{"formula": "SrBa3S4", "sg": "P4/mmm", "case": "(001) face, BaS termination above BaS and SrS, from the bulk band edges", "xc": "r²SCAN+rVV10", "surface EA [eV]": 2.09}
{"formula": "PbFI", "case": "sheet, ΔL/L_0 = +2% along the in-plane direction orthogonal to a shortest lattice vector, other dimensions clamped", "xc": "LDA", "EA [eV]": 4.59}
{"formula": "RhGaSr3O6", "sg": "R-3c", "case": "(01-12) face, a half-occupied layer of SrGa termination above O, from the bulk band edges", "xc": "r2SCAN", "surface EA [eV]": 0.87}
{"formula": "GeAs2Se4", "sg": "R-3m", "case": "(10-14) surface, ending in half a plane of Ge over Se, from the bulk band edges", "xc": "r²SCAN+rVV10", "surface EA [eV]": 4.37}
{"formula": "ZnHgSe2", "case": "(100) film, film thickness ca. 11 Å, Miller–Bravais indices {10-10} in the hexagonal parent, Te substitution at the outermost Se positions", "xc": "PBEsol", "EA [eV]": 4.38}
{"formula": "In3AlAs2Sb2", "sg": "P3m1", "case": "(11-20) surface, 6.6 Å film", "xc": "PBEsol", "surface EA [eV]": 4.35}
{"formula": "AlSrSiH", "sg": "P3m1", "case": "(11-20) face, 8.4-Å-thick slab", "xc": "HLE17", "surface EA [eV]": 3.71}
{"formula": "HfSe3", "sg": "Cmcm", "case": "(110) surface, ending in Se over Se and Hf, from the bulk band edges", "xc": "HSE06", "surface EA [eV]": 4.51}
{"formula": "LaLi3As2", "sg": "P-3m1", "case": "(10-10) face, 18.7-Å-thick slab", "xc": "vdW-DF2", "surface EA [eV]": 3.88}
{"formula": "CrLiRb2Br6", "sg": "P-3m1", "case": "(10-10) face, 12.6-Å-thick slab", "xc": "r2SCAN", "surface EA [eV]": 3.78}
{"formula": "Zn2SrF6", "sg": "P-31m", "case": "(10-10) face, a half-occupied layer of SrF2 termination above Zn, from the bulk band edges", "xc": "HSE06", "surface EA [eV]": 2.15}
{"formula": "BaPo", "sg": "Fm-3m", "case": "(110) face, 10.0-Å-thick slab", "xc": "r2SCAN", "surface EA [eV]": 2.30}
{"formula": "La5Li5Si4N12", "sg": "P-4b2", "case": "(101) face, LaN2 (out of LiLaSiN2) termination above LiN, from the bulk band edges", "xc": "r2SCAN", "surface EA [eV]": 0.78}
{"formula": "NiMgAgF6", "sg": "C2/c", "case": "(001) face, a half-occupied layer of Ag termination above 3 F, from the bulk band edges", "xc": "HSE06", "surface EA [eV]": 6.69}
{"formula": "Pb2O3", "sg": "P21/c", "case": "(10-1) surface, ending in O over O and O, from the bulk band edges", "xc": "r2SCAN", "surface EA [eV]": 4.72}
{"formula": "Ba2CdB6O12", "sg": "R-3", "case": "(10-11) surface, ending in O over O, from the bulk band edges", "xc": "r2SCAN", "surface EA [eV]": 1.90}
{"formula": "antifluorite Mg2Ge", "sg": "Fm-3m", "case": "(331) surface, ending in Mg over Ge, from the bulk band edges", "xc": "r2SCAN", "surface EA [eV]": 3.34}
{"formula": "MnSb2F12", "sg": "P-1", "case": "(001) face, F termination above F, F and Sb, from the bulk band edges", "xc": "HSE06", "surface EA [eV]": 5.46}
{"formula": "IrNaK2H6", "sg": "Fm-3m", "case": "(110) face, 8.5-Å-thick slab", "xc": "HISS", "surface EA [eV]": 1.97}
{"formula": "Zn4TeSe3", "sg": "P-43m", "case": "(110) face, Zn2TeSe termination above Zn2Se2, from the bulk band edges", "xc": "r²SCAN+rVV10", "surface EA [eV]": 4.20}
{"formula": "Sn3P2O8", "sg": "P21/c", "case": "(001) face, Sn termination above O, from the bulk band edges", "xc": "HSE06", "surface EA [eV]": 1.98}
{"formula": "Sr3(AsO4)2", "sg": "R-3m", "case": "(10-11) surface, ending in half a plane of Sr over Sr and O, from the bulk band edges", "xc": "r2SCAN", "surface EA [eV]": 0.22}
{"formula": "ZnCd2Hg2Se5", "sg": "I-4m2", "case": "(100) face, ZnCd2Hg2Se5 termination above ZnCd2Hg2Se5, from the bulk band edges", "xc": "r²SCAN+rVV10", "surface EA [eV]": 5.39}
{"formula": "NbLa3O7", "sg": "Cmcm", "case": "(001) face, 2 O termination above LaNb, from the bulk band edges", "xc": "HSE06", "surface EA [eV]": 2.38}
{"formula": "Zn2HgS3", "sg": "Imm2", "case": "(100) face, 7.8-Å-thick slab", "xc": "r2SCAN", "surface EA [eV]": 4.11}
{"formula": "RuBaO4", "sg": "P21/c", "case": "(001) face, a half-occupied layer of O termination above Ba, from the bulk band edges", "xc": "HSE06", "surface EA [eV]": 4.04}
{"formula": "Ba9La2S12", "sg": "C2/m", "case": "(110) surface, ending in S over Ba, S, Ba, S and Ba, from the bulk band edges", "xc": "r²SCAN+rVV10", "surface EA [eV]": 2.29}
{"formula": "CdPb3SeTe3", "sg": "Amm2", "case": "(010) face, 13.2-Å-thick slab", "xc": "PBEsol", "remark": "doubtful: the cell's symmetry or starting geometry may have kept it from a lower structure", "surface EA [eV]": 4.53}
{"formula": "CO2", "sg": "P42/mnm", "case": "(001) face, CO2 termination above CO2, from the bulk band edges", "xc": "r²SCAN+rVV10", "surface EA [eV]": 1.41}
{"formula": "Ta2AgF12", "sg": "P-1", "case": "(100) face, F termination above 2 F, from the bulk band edges", "xc": "HSE06", "surface EA [eV]": 7.79}
{"formula": "Cu2GeS2Te", "sg": "Imm2", "case": "(100) face, 7.8-Å-thick slab", "xc": "r²SCAN+rVV10", "surface EA [eV]": 4.67}
{"formula": "CdHgTe2", "sg": "R3m", "case": "(01-18) face, HgTe (out of CdHgTe2) termination above CdHgTe2, from the bulk band edges", "xc": "HSE06", "surface EA [eV]": 4.97}